DFT results

Formula  Space group  Case  Theory  Result
Y<sub>2</sub>NBr<sub>2</sub>Cl  C2/m, No. 12  T = 300 K  r²SCAN+rVV10  median group speed of heat-carrying modes in the direction of best heat conduction 1.9 km s⁻¹; median phonon lifetime (heat-carrying modes, κ<sub>max</sub> direction) 9.9 ps
MnGeS<sub>3</sub>  P2<sub>1</sub>/c, No. 14  T = 300 K  r²SCAN+rVV10  median velocity of phonons carrying heat along the worst-conducting direction 1.6 km s⁻¹; κ-weighted median phonon lifetime for transport along the least conductive direction 33 ps
WSe<sub>2</sub>  P6<sub>3</sub>mc, No. 186  T = 300 K  r²SCAN+rVV10  median velocity of phonons carrying heat along the worst-conducting direction 1.1 km s⁻¹; κ-weighted median phonon lifetime for transport along the least conductive direction 98 ps
LuTiO<sub>3</sub>Cl  C2/m, No. 12  T = 300 K  r²SCAN  median velocity of phonons carrying heat along the worst-conducting direction 1.7 km s⁻¹; κ-weighted median phonon lifetime for transport along the least conductive direction 14 ps
PdSO<sub>4</sub>  C2/c, No. 15  T = 300 K  r²SCAN  median group speed of heat-carrying modes in the direction of best heat conduction 2.3 km s⁻¹; median phonon lifetime (heat-carrying modes, κ<sub>max</sub> direction) 17 ps
Na<sub>3</sub>LiP<sub>2</sub>O<sub>7</sub>  C222<sub>1</sub>, No. 20  T = 300 K  r²SCAN  median phonon group velocity (heat-carrying modes) 2.3 km s⁻¹
Zn<sub>3</sub>GaRhO<sub>6</sub>  R3m, No. 160  T = 600 K  r²SCAN  median velocity of phonons carrying heat along the worst-conducting direction 2.5 km s⁻¹; κ-weighted median phonon lifetime for transport along the least conductive direction 20 ps
YN  P6<sub>3</sub>/mmc, No. 194  T = 600 K  r²SCAN  median group speed of heat-carrying modes in the direction of best heat conduction 3.4 km s⁻¹; median phonon lifetime (heat-carrying modes, κ<sub>max</sub> direction) 13 ps
Cu<sub>2</sub>F<sub>5</sub>  C2/c, No. 15  T = 300 K  r²SCAN  median group speed of heat-carrying modes in the direction of best heat conduction 2.4 km s⁻¹; median phonon lifetime (heat-carrying modes, κ<sub>max</sub> direction) 6.0 ps
ZrS3  P21/m  at 300 K  r²SCAN+rVV10  median group speed of heat-carrying modes in the direction of best heat conduction 2.9 km s⁻¹; median phonon lifetime (heat-carrying modes, κ<sub>max</sub> direction) 19 ps
Sb<sub>2</sub>AsSe<sub>2</sub>  C2/m, No. 12  T = 600 K  r²SCAN+rVV10  median velocity of phonons carrying heat along the worst-conducting direction 1.1 km s⁻¹; κ-weighted median phonon lifetime for transport along the least conductive direction 12 ps
GaTaO4  Cmmm  at 600 K  r²SCAN  median group speed of heat-carrying modes in the direction of best heat conduction 3.4 km s⁻¹; median phonon lifetime (heat-carrying modes, κ<sub>max</sub> direction) 1.8 ps